First-principles data

LaRb₃S₆Y₂ (space group C2/m)
functional: r²SCAN+rVV10
EFG tensor eigenvalue V_zz for La: 7.25 ×10²¹ V/m²
η of the EFG at La: 0.02
magnitude of the La quadrupole coupling constant: 36.1 MHz
frequency of the uppermost La NQR line: 7.73 MHz
EFG tensor eigenvalue V_zz for Y: 2.05 ×10²¹ V/m²
η of the EFG at Y: 0.02

SrSc(BO3)2 (space group R-3)
functional: DFT-r2SCAN
EFG tensor eigenvalue V_zz for Sr: -1.18 ×10²¹ V/m²
η of the EFG at Sr: 0.00
magnitude of the Sr quadrupole coupling constant: 8.67 MHz
frequency of the uppermost Sr NQR line: 1.45 MHz
EFG tensor eigenvalue V_zz for Sc: -0.87 ×10²¹ V/m²
η of the EFG at Sc: 0.00

Tl3O(OH) (space group C2/m)
functional: r²SCAN+rVV10
EFG tensor eigenvalue V_zz for H: 4.47 ×10²¹ V/m²
η of the EFG at H: 0.03
magnitude of the H quadrupole coupling constant: 0.309 MHz
frequency of the uppermost H NQR line: 0.234 MHz

BiF₄ (space group I4/mmm)
functional: r²SCAN+rVV10
EFG tensor eigenvalue V_zz for F: 15.2 ×10²¹ V/m²
η of the EFG at F: 0.31

LaOTl (space group P4/nmm)
functional: DFT-r2SCAN
EFG tensor eigenvalue V_zz for O: 0.60 ×10²¹ V/m²
η of the EFG at O: 0.00
magnitude of the O quadrupole coupling constant: 0.372 MHz
frequency of the uppermost O NQR line: 0.112 MHz

AsCe₂Te₃ (space group P4̄m2)
functional: r²SCAN+rVV10
EFG tensor eigenvalue V_zz for As: -29.9 ×10²¹ V/m²
η of the EFG at As: 0.01
magnitude of the As quadrupole coupling constant: 225 MHz
frequency of the uppermost As NQR line: 112 MHz

BaCs₂I₄ (space group C2/m)
functional: r²SCAN+rVV10
EFG tensor eigenvalue V_zz for Cs: 2.55 ×10²¹ V/m²
η of the EFG at Cs: 0.16
magnitude of the Cs quadrupole coupling constant: 0.212 MHz
frequency of the uppermost Cs NQR line: 0.045 MHz
EFG tensor eigenvalue V_zz for Ba: 4.92 ×10²¹ V/m²
η of the EFG at Ba: 0.11

Y5NbRu6 (space group Immm)
functional: DFT-r2SCAN
EFG tensor eigenvalue V_zz for Nb: 0.91 ×10²¹ V/m²
η of the EFG at Nb: 0.61
magnitude of the Nb quadrupole coupling constant: 7.06 MHz
frequency of the uppermost Nb NQR line: 1.14 MHz

rhodium monoarsenide (RhAs) (space group Pnma)
functional: DFT-r2SCAN
EFG tensor eigenvalue V_zz for Rh: -1.18 ×10²¹ V/m²
η of the EFG at Rh: 0.21
EFG tensor eigenvalue V_zz for As: 9.14 ×10²¹ V/m²
η of the EFG at As: 0.93
magnitude of the As quadrupole coupling constant: 68.7 MHz
frequency of the uppermost As NQR line: 39.0 MHz

Hf₄Mn₃Ru (space group P4/mmm)
functional: DFT-r2SCAN
EFG tensor eigenvalue V_zz for Ru: -1.52 ×10²¹ V/m²
η of the EFG at Ru: 0.00
magnitude of the Ru quadrupole coupling constant: 16.9 MHz
frequency of the uppermost Ru NQR line: 5.06 MHz

V3RuRh6 (space group P21/m)
functional: DFT-r2SCAN
EFG tensor eigenvalue V_zz for Ru: -2.89 ×10²¹ V/m²
η of the EFG at Ru: 0.67
magnitude of the Ru quadrupole coupling constant: 32.1 MHz
frequency of the uppermost Ru NQR line: 8.98 MHz

C12H18CuN4O4 (space group P21)
functional: r²SCAN+rVV10
EFG tensor eigenvalue V_zz for Cu: -11.1 ×10²¹ V/m²
η of the EFG at Cu: 0.21
magnitude of the Cu quadrupole coupling constant: 59.0 MHz
frequency of the uppermost Cu NQR line: 29.7 MHz